Computed values

* TaV5C4 (tantalum vanadium carbide) in C2/m, no. 12: DFT-r2SCAN incompressibility 244 GPa